## NaLiPbGeBr6 (R3, No. 146)
hybrid DFT (HSE06) results
volume of the unit cell (hexagonal axes): 988.5 Å³
number of formula units Z: 3

## cadmium tin phosphide chalcopyrite
DFT (r2SCAN) results
unit cell volume: 408.2 Å³
number of atoms in the cell: 16
volume per atom: 25.51 Å³